## lanthanum rhodium arsenide LaRhAs (space group P6_3/mmc, #194)
DFT-r2SCAN results
net magnetic moment: 0.00 μB per formula unit

## C12H8N2O6U (space group Cc)
r²SCAN+rVV10 results
net magnetic moment: 0.00 μB per formula unit

## CsErTe2 (space group P63/mmc)
r²SCAN+rVV10 results
remark: 4f moments left out
net magnetic moment: 0.00 μB per formula unit

## intermetallic GdPdAl2 (space group Cmcm, #63)
DFT-PBE results
net magnetic moment: 7.37 μB per formula unit

## manganese iron telluride MnFeTe2 (space group Pccm, #49)
r²SCAN+rVV10 results
net magnetic moment: 0.00 μB per formula unit

## CrRh2Te4 (space group C2/m)
DFT-PBEsol results
remark: other calculations of this phase find no net moment
net magnetic moment: 3.13 μB per formula unit

## barium gallium aluminum selenide BaGa2Al2Se7 (space group Pmn2_1, #31)
DFT-r2SCAN results
net magnetic moment: 0.00 μB per formula unit

## zirconium tungsten boride Zr7WB16 (space group R-3m, #166)
DFT-r2SCAN results
net magnetic moment: 0.00 μB per formula unit

## orthorhombic TiY2O5 (space group Pnma, #62)
DFT-r2SCAN results
net magnetic moment: 0.00 μB per formula unit

## TiTa2O7 (space group Ima2)
DFT-r2SCAN results
net magnetic moment: 0.00 μB per formula unit

## intermetallic MnCoCuAl (space group P4mm, #99)
DFT-PBE results
remark: not the ground state
net magnetic moment: 4.53 μB per formula unit

## CdSb2I2 (space group R-3m, #166)
r²SCAN+D4 results
net magnetic moment: 0.00 μB per formula unit

## Be3NbN3 (space group P-3m1)
DFT-r2SCAN results
net magnetic moment: 0.00 μB per formula unit

## intermetallic PtCoNi2 (space group R3m, #160)
DFT-PBE results
remark: another spin order may be lower
net magnetic moment: 3.29 μB per formula unit

## titanium zirconium vanadium telluride TiZrVTe6 (space group Cm, #8)
rVV10 results
remark: another spin order may be lower
net magnetic moment: 1.68 μB per formula unit

## cesium ruthenium oxide Cs2RuO4 (space group Pnma, #62)
DFT-r2SCAN results
net magnetic moment: 0.00 μB per formula unit

## CoNiBe2 (space group P4/mmm)
DFT-r2SCAN results
net magnetic moment: 0.00 μB per formula unit

## Hf2VW (space group Fm-3m)
PBEsol+SOC results
remark: another spin order may be lower
net magnetic moment: 2.71 μB per formula unit

## lead tin fluoride Pb2SnF6 (space group P2_1, #4)
DFT-PBEsol results
net magnetic moment: 0.00 μB per formula unit

## barium gallium zirconium oxide Ba16GaZr3O24 (space group P1, #1)
r²SCAN0 results
remark: the magnetic order is undecided
net magnetic moment: 1.00 μB per formula unit

## Nb2Co2GaSb (space group I-42d)
r²SCAN+rVV10 results
net magnetic moment: 0.00 μB per formula unit

## BaAgSF (space group P4/nmm)
r²SCAN+rVV10 results
net magnetic moment: 0.00 μB per formula unit

## CdZnSi2As4 (space group I-4)
DFT-HSE06 results
net magnetic moment: 0.00 μB per formula unit

## AlLiGeO4 (space group P4_122, #91)
r²SCANh results
net magnetic moment: 0.00 μB per formula unit